We ran hybrid DFT (HSE06) on LaPt3Ga4 (space group P4/mmm) and found that its cell volume (8 atoms) is 151.9 Å³ and its volume per atom is 18.98 Å³. We ran r2SCAN+D4 on orthorhombic Sb₂TeS₅ (space group Cmcm) and found that its cell volume is 961.3 Å³ and its number of formula units Z is 4. When C8H24O12Si8 (space group R-3) is calculated with r2SCAN+rVV10, the cell volume (hexagonal axes, Z = 3) is 1641 Å³. We ran r2SCAN+D3(BJ) on Sc3PdSn2 (space group P4/mmm) and found that its cell volume is 124.0 Å³, its number of atoms in the cell is 6 and its volume per atom is 20.67 Å³.